| compound | symmetry | system | theory | remark | result | experiment |
|---|---|---|---|---|---|---|
| C14H14N2 | P-1 | - | r2SCAN+rVV10 | - | mean electron mass 3.70 electron masses | - |
| MgInAlTe4 | I-4 | - | r2SCAN+rVV10 | - | mean phonon frequency (Mg) 223 cm-1; mean phonon frequency (In) 116 cm-1; mean phonon frequency (Al) 281 cm-1; mean phonon frequency (Te) 99 cm-1 | - |
| Ba3Au4As4 | C2/m | - | r2SCAN+rVV10 | - | reflectance (450 nm) 40 %; reflectance (550 nm) 47 %; reflectance (633 nm) 46 %; reflectance (650 nm) 46 % | - |
| Y2GeTe4 | C2/m | - | r2SCAN+rVV10 and r2SCAN | - | hole Frohlich coupling 1.22; hole polaron binding 22 meV; hole polaron mass 0.61 m_e; mean longitudinal polar phonon 18 meV | - |
| MoNi2 | P6/mmm | - | BEEF-vdW | - | density of states within about 0.2 eV of the Fermi level 0.961 states/eV per atom; mean Fermi velocity 3.703 10⁵ m/s | - |
| Pd(AsF6)Cl | P1 | - | r2SCAN+rVV10 | - | electrons per atom (filled shells, Cl 3p) 5.2; band centre from the valence band top (filled shells, Cl 3p) -2.34 eV; electrons per atom (filled shells, F 2p) 5.5; band centre from the valence band top (filled shells, F 2p) -4.51 eV | - |
| Bi2Si3O9 | P63/m | O vacancy, site 6h at 0.06 0.81 0.25 | DD-RSH-CAM | further charges may be stable | transition level above valence band (+2/0) 3.49 eV; transition level below conduction band (+2/0) 3.14 eV; transition level above valence band (0/-1) 5.98 eV; transition level below conduction band (0/-1) 0.66 eV | - |
| BeTe | R-3m | - | r2SCAN+rVV10 shifted to the HSE06 gap | - | refractive index at 589 nm (across c) 2.64; refractive index at 589 nm (along c) 2.57 | BeTe (F-43m): refractive index = 2.65 (at 589 nm) |
| LaIrSiH | P4/nmm | - | r2SCAN | - | permittivity at 633 nm (ε1) 9.9; permittivity at 633 nm (ε2) 13 | - |
| YCoW2O8 | P2 | - | HSE06 | - | calculated band gap 1.4 eV | - |
| TiTa4Co5 | P4/mmm | - | optB88-vdW | doubtful: it includes the strain energy of another functional's geometry | energy of formation -0.2 eV per atom | - |
| Cs2CaCl4 | I4/mmm | - | HSE06+BSE | - | binding energy of the lowest direct exciton 1.055 eV; energy of the lowest bright exciton 5.419 eV; refractive index at 589 nm with excitons 1.750 | - |
| CsTl2NpBr6 | P21/c | - | r2SCAN+U | - | energy above hull 31 meV/atom; density 5.10 g/cm³ | - |
| TiVN2 | R-3m | double counting: fixed, bands: r2scan, kelvin: 600 | r2SCAN+DMFT at 600 K with a fixed double counting, paramagnetic | - | paramagnet's gap by DMFT 0.0 eV; paramagnet's largest lasting local moment along one axis by DMFT 0.55 μB; largest instantaneous local moment along one axis by DMFT 1.85 μB | - |
| Cu3TaTe4 | I-42m | (100) surface | r2SCAN+rVV10 | may be polar | surface energy 0.5 J/m² | - |
| Cu2C3S3 | P-1 | - | HSE06 | - | calculated band gap 0.0 eV | - |
| La3InO3(100) surface | C2/m | top layer O, then O and La | r2SCAN | - | outer atoms move out from slab middle (O) 0.04 Å | - |
| AgCuCdSiSe4 | I-4 | electrons in the conduction band | r2SCAN with spin–orbit coupling | The undoped crystal's own electrons and holes change the coefficient by 10 μV/K or more up to 10¹⁸ per cm³ at 900 K, and the second set's often at heavier doping and lower temperature too. Those values hang on the gap, and on giving electrons and holes the same relaxation time. r2SCAN usually makes a gap too narrow. HSE06 gives these bands a gap of 1.32 eV | Seebeck coefficient at 600 K (doping 1e+18 per cm³) -311 μV/K; Seebeck coefficient at 600 K (doping 1e+19 per cm³) -140 μV/K; Seebeck coefficient at 600 K (doping 1e+20 per cm³) -48 μV/K | - |
| Li2PbGeSe4 | I-42m | - | optPBE-vdW | - | calculated smallest direct gap 1.717 eV | - |
| RbIrSe2 | R-3m | on the lattice of KIrSe2 | HSE06 | - | calculated band gap 2.0 eV | - |
| TiCo6Si6 | P6/mmm | - | r2SCAN | - | plasma frequency 3.40 eV; rms Fermi velocity 4.06 ×10⁵ m/s; resistivity times mean free path 18.4 ×10⁻¹⁶ Ω m²; lowest plasma frequency 2.16 eV; highest plasma frequency 5.03 eV; resistivity times mean free path along best axis 8.82 ×10⁻¹⁶ Ω m² | - |
| Ba3Cu3Si2 | R-3m | - | r2SCAN | - | volume 25 Å³ per atom | - |
| Ruddlesden–Popper Sr2LaMn2O7 | - | - | r2SCAN | - | mean spins with what they induce (Mn) 3.49 μB | - |
| Sr2RuZn6 | P-3m1 | - | r2SCAN | - | elastic constant (C11) 71.1 GPa; elastic constant (C12) 22.2 GPa; elastic constant (C13) 44.9 GPa; elastic constant (C33) 88.6 GPa; elastic constant (C44) 21.6 GPa | - |